Computed values

crystal, symmetry, method, colour CIELAB (L*), colour CIELAB (a*), colour CIELAB (b*), colour CIELAB (C*)
BaSr2CaPd, P4/mmm, r2SCAN, 77, -2, 3, 4